Simulation summary

Task: estimate the BEEF-vdW result for LaFBr2 (space group P63/mmc, #194) ([11-20] axis strained uniaxially by +1.5%).
Answer: average volume per atom 29.3 Å³ per atom

Task: estimate the r²SCAN+U result for CoPtSnO6 (space group P42nm, #102).
Answer: NN Pt–O separation 1.94 Å, NN Co–O separation 1.95 Å and NN Sn–O separation 2.03 Å